Calculated properties

SrO2 [Pnma, No. 62], point defect F_O, Wyckoff 4c, x = 0.37, y = 0.25, z = 0.57, at equilibrium with the competing phases the host would decompose into
functional: r2SCAN with HSE06 band edges
remark: further charges may be stable
midgap formation energy: 0.24 eV

Cu3Ga3SiSe8 [P-4, No. 81], point defect Sn_Ga, at (0, 0.5, 0.74), Wyckoff 2g, synthesis conditions most conducive to this defect
functional: r2SCAN with HSE06 band edges
midgap formation energy: 0.66 eV

ScAl3C3 [P63/mmc, No. 194], point defect Co_Sc, Δμ at the growth limit of lowest defect ΔH_f
functional: r2SCAN with HSE06 band edges
remark: further charges may be stable
midgap formation energy: 2.91 eV

TmAgSe2 [P212121, No. 19], point defect V_Ag, Δμ at the growth limit of lowest defect ΔH_f
functional: r2SCAN with HSE06 band edges
midgap formation energy: -0.38 eV

beta-SrNH, point defect V_N, Δμ at the growth limit of lowest defect ΔH_f
functional: r2SCAN with HSE06 band edges
remark: further charges may be stable
midgap formation energy: -0.31 eV

O3-NaRhO2 [R-3m], interstitial Rh, in the growth that favours it most
functional: r2SCAN with HSE06 band edges
midgap formation energy: 6.53 eV

K6Na3GaSb4 [P63/mmc, No. 194], point defect Eu_Na, Δμ at the growth limit of lowest defect ΔH_f
functional: r2SCAN+rVV10 with HSE06 band edges
midgap formation energy: 0.33 eV

MgTa2O6 [P42/mnm], Cl on O's site, site 4f at 0.31 0.31 0, in the growth that favours it most
functional: r2SCAN with HSE06 band edges
remark: further charges may be stable
midgap formation energy: 0.47 eV

Sr6Y2Al4O15 [C2, No. 5], point defect F_O, Wyckoff 4c, x = 0.07, y = 0.61, z = 0.69, in the chemical potential limit that most favors the defect
functional: r2SCAN with HSE06 band edges
remark: further charges may be stable
midgap formation energy: -0.91 eV

Al2CS [P-4m2], Mg on Al's site, in the growth that favours it most
functional: r2SCAN with HSE06 band edges
midgap formation energy: 2.56 eV

Mg3TeO6 [R-3, No. 148], point defect H_i, Δμ at the growth limit of lowest defect ΔH_f
functional: r2SCAN with HSE06 band edges
midgap formation energy: 0.69 eV

zinc-blende InP [F-43m, No. 216], point defect C_P, Δμ at the growth limit of lowest defect ΔH_f
functional: r2SCAN+rVV10 with HSE06 band edges
midgap formation energy: 2.41 eV

pyrite-type CdS2, point defect As_S, Δμ at the growth limit of lowest defect ΔH_f
functional: r2SCAN with HSE06 band edges
remark: further charges may be stable
midgap formation energy: 1.10 eV

Mg3TeSe2 [Cc, No. 9], point defect N_Te, Δμ at the growth limit of lowest defect ΔH_f
functional: r2SCAN+rVV10 with HSE06 band edges
remark: further charges may be stable
midgap formation energy: 1.64 eV

β-AgVO3 [Cm, No. 8], point defect N_O, 2a site at x = 0.43, y = 0, z = 0.85, in equilibrium with the competing phases the host would decompose into
functional: r2SCAN with HSE06 band edges
midgap formation energy: 3.76 eV

wurtzstannite Cu2ZnGeS4, point defect Li_Zn, Δμ at the growth limit of lowest defect ΔH_f
functional: r2SCAN with HSE06 band edges
midgap formation energy: 0.01 eV

CuBSe2 [Pna21, No. 33], point defect V_Cu, Δμ at the growth limit of lowest defect ΔH_f
functional: r2SCAN with HSE06 band edges
midgap formation energy: -0.91 eV

Cu2CdSnSe2S2 [Fmm2, No. 42], point defect V_Sn, Δμ at the growth limit of lowest defect ΔH_f
functional: r2SCAN with HSE06 band edges
midgap formation energy: 3.12 eV

Cu2MgSnS4 [I-42m], Al on Sn's site, in the growth that favours it most
functional: r2SCAN with HSE06 band edges
midgap formation energy: 0.38 eV

HgCd2Te3 [Cmc21, No. 36], point defect Te_Hg, Δμ at the growth limit of lowest defect ΔH_f
functional: r2SCAN+rVV10 with HSE06 band edges
midgap formation energy: 1.30 eV

Ag2SnSe3 [Imm2], N on Se's site, site 2b at 0 0.5 0.27, in the growth that favours it most
functional: r2SCAN+rVV10 with HSE06 band edges
midgap formation energy: 3.22 eV

cubic Ag2O [Pn-3m, No. 224], point defect Cu_i, equilibrated with the crystal's decomposition phases
functional: r2SCAN with HSE06 band edges
midgap formation energy: 1.78 eV

Cd3SiO5 [P4/nmm], P on Si's site, in the growth that favours it most
functional: r2SCAN with HSE06 band edges
remark: Its formation energy is below zero at every Fermi level, so either the crystal takes up this defect in bulk, or a competing phase that would limit it isn't listed
midgap formation energy: -1.44 eV

diamond cubic Si [Fd-3m, No. 227], point defect Cl_Si, Δμ at the growth limit of lowest defect ΔH_f
functional: r2SCAN with HSE06 band edges
midgap formation energy: 4.20 eV